Computed values

| Crystal | Symmetry | Case | Functional | Remark | Result | experiment |
|---|---|---|---|---|---|---|
| K2NiF4-type dicalcium silicate | - | P_{Si} defect, defect formation energy minimized over growth conditions | r2SCAN with HSE06 band edges | further charges may be stable | defect formation energy of the +1 charge state for EF at the valence band edge -1.03 eV; defect formation energy of the -1 charge state for EF at the valence band edge 8.85 eV | - |
| Bi₈Ti₄O₂₁ | C2 | - | r²SCAN | - | c-axis hole mass mh,c 2.8 m_e; m*h,b 4.6 m_e | - |
| Ti₃Ni₄Bi₂Sb₂ | I4̄2m | hole carriers | HSE06+SOC | - | maximum S²σ/τ at 300 K 8.9 ×10¹⁰ W/(m K² s); maximum S²σ/τ at 600 K 20 ×10¹⁰ W/(m K² s); maximum S²σ/τ at 900 K 34 ×10¹⁰ W/(m K² s) | - |
| bcc zirconium | - | - | r²SCAN | elastically unstable | ρ 6.61 g/cc | density = 6.4 g/cm³ (β (bcc)) |
| Th7Rh3 | P63mc | - | B3LYP | - | magnetic moment 0.00 μ_B/atom | - |
| CaGa2Sb2O7 | R32 | - | r²SCAN | - | powder d_eff 2.25 pm/V; maximum SHG coefficient d for parallel pump and harmonic polarizations 3.26 pm/V; Miller's rule coefficient Δ 0.130 pm/V | - |
| ordered Rb₁.₅Li₁.₅Sb | R3̄m | - | HSE06 | - | computed min. direct gap 1.84 eV; computed band gap with SOC 1.57 eV; computed SOC-corrected minimum direct gap 1.68 eV | - |
| FeBAs2O6 | C2/c | - | r2SCAN+U+rVV10 | - | TN 4.7 K; mean-field ordering temperature 39 K; asymptotic Curie temperature -42 K; bandwidth of the spin-wave dispersion 3.8 meV; fastest spin-wave speed 1.4 km/s | - |